| formula | symmetry | case | theory | remark | result |
|---|---|---|---|---|---|
| RhBiTeO6 | #163 | p-type conduction | r²SCAN + spin-orbit coupling | The undoped crystal's own electrons and holes change the coefficient by 10 μV/K or more up to 10¹⁸ per cm³ at 900 K, and the second set's often at heavier doping and lower temperature too. Those values hang on the gap, and on giving electrons and holes the same relaxation time. r2SCAN usually makes a gap too narrow. HSE06 gives these bands a gap of 2.36 eV | Seebeck coefficient α for a doping density of 1e+18/cm³ at 300 K 647 uV/K; Seebeck coefficient α for a doping density of 1e+19/cm³ at 300 K 449 uV/K; Seebeck coefficient α for a doping density of 1e+20/cm³ at 300 K 256 uV/K; Seebeck coefficient α for a doping density of 1e+21/cm³ at 300 K 92 uV/K |
| Pb3ZrTi2O9 | Cm | holes | r²SCAN + spin-orbit coupling | - | Seebeck coefficient α for a doping density of 1e+18/cm³ at 300 K 502 uV/K; Seebeck coefficient α for a doping density of 1e+19/cm³ at 300 K 306 uV/K; Seebeck coefficient α for a doping density of 1e+20/cm³ at 300 K 128 uV/K; Seebeck coefficient α for a doping density of 1e+21/cm³ at 300 K 28 uV/K |
| Zr3GeO8 | #121 | CB electrons | r²SCAN + spin-orbit coupling | - | Seebeck coefficient α for a doping density of 1e+18/cm³ at 300 K -650 uV/K; Seebeck coefficient α for a doping density of 1e+19/cm³ at 300 K -453 uV/K; Seebeck coefficient α for a doping density of 1e+20/cm³ at 300 K -264 uV/K; Seebeck coefficient α for a doping density of 1e+21/cm³ at 300 K -120 uV/K |
| Ca3Si2O7 | Ima2 | electrons | r²SCAN + spin-orbit coupling | - | Seebeck coefficient α for a doping density of 1e+18/cm³ at 300 K -409 uV/K; Seebeck coefficient α for a doping density of 1e+19/cm³ at 300 K -218 uV/K; Seebeck coefficient α for a doping density of 1e+20/cm³ at 300 K -71 uV/K |
| ThNF | R-3m | holes | HSE06 + spin-orbit coupling | - | Seebeck coefficient α for a doping density of 1e+18/cm³ at 300 K 638 uV/K; Seebeck coefficient α for a doping density of 1e+19/cm³ at 300 K 439 uV/K; Seebeck coefficient α for a doping density of 1e+20/cm³ at 300 K 241 uV/K; Seebeck coefficient α for a doping density of 1e+21/cm³ at 300 K 61 uV/K |
| lanthanum calcium borate | #5 | p-type conduction | HSE06 + spin-orbit coupling | The holes are so heavy that they may hop rather than move in bands, which the calculation assumes | Seebeck coefficient α for a doping density of 1e+18/cm³ at 300 K 738 uV/K; Seebeck coefficient α for a doping density of 1e+19/cm³ at 300 K 540 uV/K; Seebeck coefficient α for a doping density of 1e+20/cm³ at 300 K 343 uV/K; Seebeck coefficient α for a doping density of 1e+21/cm³ at 300 K 157 uV/K |
| hafnium(IV) selenide | #166 | p-type conduction | r²SCAN + spin-orbit coupling | The undoped crystal's own electrons and holes change the coefficient by 10 μV/K or more up to 10¹⁸ per cm³ at 600 K and up to 10¹⁹ at 900 K, and the second set's often at heavier doping and lower temperature too. Those values hang on the gap, and on giving electrons and holes the same relaxation time. r2SCAN usually makes a gap too narrow. HSE06 gives these bands a gap of 0.83 eV | Seebeck coefficient α for a doping density of 1e+18/cm³ at 300 K 403 uV/K; Seebeck coefficient α for a doping density of 1e+19/cm³ at 300 K 216 uV/K; Seebeck coefficient α for a doping density of 1e+20/cm³ at 300 K 92 uV/K; Seebeck coefficient α for a doping density of 1e+21/cm³ at 300 K 29 uV/K |
| InSbSe3 | #36 | CB electrons | HSE06 + spin-orbit coupling | - | Seebeck coefficient α for a doping density of 1e+18/cm³ at 300 K -333 uV/K; Seebeck coefficient α for a doping density of 1e+19/cm³ at 300 K -161 uV/K; Seebeck coefficient α for a doping density of 1e+20/cm³ at 300 K -62 uV/K |